First-principles data

hexagonal SrSnSi3O9 (P-6c2), point defect V_O, 6k position, fractional coordinates 0.42, 0.29, 0.25, growth optimized for forming this defect by r²SCAN with HSE06 band edges (remark: further charges may be stable) -> formation energy ΔEf with the Fermi level at the center of the bandgap 2.84 eV